When trigonal MgZnO₂ in No. 156 is calculated with rigid-ion Morse (force field), the conventional cell volume is 47.37 Å³ and the number of formula units Z is 1.